Simulation summary

## scandium carbodiimide (Sc2(CN2)3) in R-3c, T/K = 300
DFT-r2SCAN results
isochoric heat capacity: 1.96 MJ/(m³ K)